Calculated properties

1. Mg₂ZrO₃ (space group P2₁/m): DFT (r2SCAN) unit cell volume (48 atoms) 511.2 Å³, volume per atom 10.65 Å³
2. Cd2Hg2SeTe3 (space group Pmm2): Stillinger-Weber (force field) unit cell volume 258.2 Å³, number of formula units Z 1